{"compound": "olivine-type Ca2SiSe4", "system": "gap: HSE06, wavelength: 589, thickness: 500", "method": "r²SCAN with independent particles and HSE06's gap, where absorption reaches 1 per μm", "remark": "0.37 eV above the gap", "photon energy at α = 1 × 10⁴ cm⁻¹ [eV]": 3.82}
{"compound": "Mn3Fe5O12", "space_group": "R-3, No. 148", "system": "gap: own, wavelength: 589, thickness: 500", "method": "r²SCAN+U with independent particles and r²SCAN+U's gap, where absorption reaches 1 per μm", "remark": "by direct transitions alone, 0.06 eV above the indirect gap", "photon energy at α = 1 × 10⁴ cm⁻¹ [eV]": 1.72}
{"compound": "Cu2MgSiS4", "space_group": "Pmn21", "system": "gap: HSE06, wavelength: 589, thickness: 500", "method": "r²SCAN with independent particles and HSE06's gap, where absorption reaches 1 per μm", "photon energy at α = 1 × 10⁴ cm⁻¹ [eV]": 3.32}